Task: estimate the r²SCAN result for beta-OPPrZn.
Answer: rms atomic displacement of praseodymium per Cartesian direction at 298 K 0.069 Å, rms atomic displacement of zinc per Cartesian direction at 298 K 0.094 Å, rms atomic displacement of phosphorus per Cartesian direction at 298 K 0.078 Å and rms atomic displacement of oxygen per Cartesian direction at 298 K 0.080 Å

Task: estimate the r²SCAN result for Ti2NbC (C2/m).
Answer: rms atomic displacement of titanium per Cartesian direction at 298 K 0.067 Å, rms atomic displacement of niobium per Cartesian direction at 298 K 0.099 Å and rms atomic displacement of carbon per Cartesian direction at 298 K 0.071 Å

Q: What does r²SCAN give for monoclinic ErFMoO₄ (P2₁/c, #14)?
A: The rms atomic displacement of erbium per Cartesian direction at 298 K is 0.073 Å, the rms atomic displacement of molybdenum per Cartesian direction at 298 K is 0.074 Å, the rms atomic displacement of oxygen per Cartesian direction at 298 K is 0.101 Å and the rms atomic displacement of fluorine per Cartesian direction at 298 K is 0.104 Å.

Q: What does r2SCAN+U give for triclinic CuMn₂O₈P₂ (P1̄, #2)?
A: The rms atomic displacement of copper per Cartesian direction at 298 K is 0.086 Å, the rms atomic displacement of manganese per Cartesian direction at 298 K is 0.091 Å, the rms atomic displacement of phosphorus per Cartesian direction at 298 K is 0.074 Å and the rms atomic displacement of oxygen per Cartesian direction at 298 K is 0.096 Å.

Q: What does r2SCAN+rVV10 give for orthorhombic BaS₃SrZn (Pnma, #62)?
A: The rms atomic displacement of barium per Cartesian direction at 298 K is 0.097 Å, the rms atomic displacement of strontium per Cartesian direction at 298 K is 0.096 Å, the rms atomic displacement of zinc per Cartesian direction at 298 K is 0.098 Å and the rms atomic displacement of sulfur per Cartesian direction at 298 K is 0.095 Å.

Q: What does r²SCAN give for Mg2SiO4 (Cmc21)?
A: The rms atomic displacement of magnesium per Cartesian direction at 298 K is 0.075 Å, the rms atomic displacement of silicon per Cartesian direction at 298 K is 0.056 Å and the rms atomic displacement of oxygen per Cartesian direction at 298 K is 0.063 Å.

Q: What does r2SCAN+U give for monoclinic Ag₂NiO₄Pd (P2/m, #10)?
A: The rms atomic displacement of silver per Cartesian direction at 298 K is 0.101 Å, the rms atomic displacement of nickel per Cartesian direction at 298 K is 0.079 Å, the rms atomic displacement of palladium per Cartesian direction at 298 K is 0.069 Å and the rms atomic displacement of oxygen per Cartesian direction at 298 K is 0.084 Å.

Q: What does r²SCAN give for hexagonal As₂O₆Sr (P6₃/mcm, #193)?
A: The rms atomic displacement of strontium per Cartesian direction at 298 K is 0.078 Å, the rms atomic displacement of arsenic per Cartesian direction at 298 K is 0.062 Å and the rms atomic displacement of oxygen per Cartesian direction at 298 K is 0.078 Å.

Task: estimate the r²SCAN result for ussingite (AlHNa₂O₉Si₃).
Answer: rms atomic displacement of sodium per Cartesian direction at 298 K 0.126 Å, rms atomic displacement of aluminum per Cartesian direction at 298 K 0.080 Å, rms atomic displacement of hydrogen per Cartesian direction at 298 K 0.145 Å, rms atomic displacement of silicon per Cartesian direction at 298 K 0.078 Å and rms atomic displacement of oxygen per Cartesian direction at 298 K 0.106 Å

Task: estimate the r²SCAN result for cubic Co₅NiS₈ (F4̄3m, #216).
Answer: rms atomic displacement of nickel per Cartesian direction at 298 K 0.076 Å, rms atomic displacement of cobalt per Cartesian direction at 298 K 0.069 Å and rms atomic displacement of sulfur per Cartesian direction at 298 K 0.073 Å

Q: What does r2SCAN+rVV10 give for chalcopyrite cadmium tin arsenide?
A: The rms atomic displacement of cadmium per Cartesian direction at 298 K is 0.136 Å, the rms atomic displacement of tin per Cartesian direction at 298 K is 0.106 Å and the rms atomic displacement of arsenic per Cartesian direction at 298 K is 0.110 Å.

Task: estimate the r²SCAN result for monoclinic rhodium silicide (P2₁/c, #14).
Answer: rms atomic displacement of rhodium per Cartesian direction at 298 K 0.060 Å and rms atomic displacement of silicon per Cartesian direction at 298 K 0.069 Å

Q: What does r²SCAN give for monoclinic ordered CuAlSe₀.₅S₁.₅ (C2, #5)?
A: The rms atomic displacement of copper per Cartesian direction at 298 K is 0.122 Å, the rms atomic displacement of aluminum per Cartesian direction at 298 K is 0.090 Å, the rms atomic displacement of selenium per Cartesian direction at 298 K is 0.089 Å and the rms atomic displacement of sulfur per Cartesian direction at 298 K is 0.089 Å.

Q: What does r2SCAN+rVV10 give for MgHgCd2S4 (I-42m)?
A: The rms atomic displacement of magnesium per Cartesian direction at 298 K is 0.123 Å, the rms atomic displacement of mercury per Cartesian direction at 298 K is 0.162 Å, the rms atomic displacement of cadmium per Cartesian direction at 298 K is 0.136 Å and the rms atomic displacement of sulfur per Cartesian direction at 298 K is 0.120 Å.

Task: estimate the r²SCAN result for cubic CCo₃Sc (Pm3̄m, #221).
Answer: rms atomic displacement of scandium per Cartesian direction at 298 K 0.071 Å, rms atomic displacement of cobalt per Cartesian direction at 298 K 0.072 Å and rms atomic displacement of carbon per Cartesian direction at 298 K 0.070 Å

Q: What does r²SCAN give for monoclinic Ca₅Pt₂ (C2/c, #15)?
A: The rms atomic displacement of calcium per Cartesian direction at 298 K is 0.121 Å and the rms atomic displacement of platinum per Cartesian direction at 298 K is 0.117 Å.

Task: estimate the r²SCAN result for CdO (P63mc).
Answer: rms atomic displacement of cadmium per Cartesian direction at 298 K 0.136 Å and rms atomic displacement of oxygen per Cartesian direction at 298 K 0.134 Å

Q: What does r²SCAN give for Ge(SeO3)2 (Pa-3)?
A: The rms atomic displacement of germanium per Cartesian direction at 298 K is 0.071 Å, the rms atomic displacement of selenium per Cartesian direction at 298 K is 0.079 Å and the rms atomic displacement of oxygen per Cartesian direction at 298 K is 0.102 Å.

Q: What does r2SCAN+U give for Na2UBr6 (P-3m1)?
A: The rms atomic displacement of sodium per Cartesian direction at 298 K is 0.198 Å, the rms atomic displacement of uranium per Cartesian direction at 298 K is 0.137 Å and the rms atomic displacement of bromine per Cartesian direction at 298 K is 0.185 Å.

Task: estimate the r²SCAN result for orthorhombic Ba₂LaO₃ (Immm, #71).
Answer: rms atomic displacement of barium per Cartesian direction at 298 K 0.086 Å, rms atomic displacement of lanthanum per Cartesian direction at 298 K 0.086 Å and rms atomic displacement of oxygen per Cartesian direction at 298 K 0.107 Å

Task: estimate the r2SCAN+rVV10 result for monoclinic AsIrS₄ (C2/m, #12).
Answer: rms atomic displacement of iridium per Cartesian direction at 298 K 0.065 Å, rms atomic displacement of arsenic per Cartesian direction at 298 K 0.079 Å and rms atomic displacement of sulfur per Cartesian direction at 298 K 0.079 Å

Task: estimate the r²SCAN result for rhombohedral AlInO₆Zn₃ (R3m, #160).
Answer: rms atomic displacement of zinc per Cartesian direction at 298 K 0.080 Å, rms atomic displacement of indium per Cartesian direction at 298 K 0.068 Å, rms atomic displacement of aluminum per Cartesian direction at 298 K 0.065 Å and rms atomic displacement of oxygen per Cartesian direction at 298 K 0.075 Å

Q: What does r²SCAN give for rhombohedral BaHf₄O₂₄P₆ (R3̄, #148)?
A: The rms atomic displacement of barium per Cartesian direction at 298 K is 0.167 Å, the rms atomic displacement of hafnium per Cartesian direction at 298 K is 0.067 Å, the rms atomic displacement of phosphorus per Cartesian direction at 298 K is 0.072 Å and the rms atomic displacement of oxygen per Cartesian direction at 298 K is 0.110 Å.

Task: estimate the r²SCAN result for rock-salt indium phosphide.
Answer: rms atomic displacement of indium per Cartesian direction at 298 K 0.096 Å and rms atomic displacement of phosphorus per Cartesian direction at 298 K 0.108 Å